Calculated properties

According to r²SCAN+rVV10, the (1-10) surface of CaAg2F6 (P-1) (ending in F over F, F and CaAg2, from the bulk band edges) has a CBM depth below vacuum of 6.90 eV.

At the r2SCAN level, a (10-11) slab of rhombohedral K4Ru(NO2)6 (No. 148) (terminated by O over KO, from the bulk band edges) shows a CBM depth below vacuum of 2.96 eV.

At the HSE06 level, the (0001) surface of BaGa4O7 (P63/m) (ending in BaO over Ga, from the bulk band edges) shows a CBM depth below vacuum of 0.43 eV.

According to HSE06, a (10-17) slab of rhombohedral CaLaPS (No. 160) (terminated by a half-occupied layer of Ca over S, from the bulk band edges) has a CBM depth below vacuum of 2.61 eV.

At the HSE06 level, a (100) slab of orthorhombic Zn3Sn2O7 (No. 36) (terminated by ZnO over O, from the bulk band edges) shows a CBM depth below vacuum of 4.46 eV.

At the HSE06 level, a (110) slab of orthorhombic AgNb3O8 (No. 72) (terminated by O over O and 2 O, from the bulk band edges) shows a CBM depth below vacuum of 5.38 eV.

At the HSE06+D3(BJ) level, a two-dimensional structure of rhombohedral InSnTe (No. 166) (2L) shows a CBM depth below vacuum of 4.36 eV.

According to r2SCAN, a (11-1) slab of monoclinic AgHfO(PO4) (No. 15) (terminated by Ag over 2 O, from the bulk band edges) has a CBM depth below vacuum of 3.64 eV.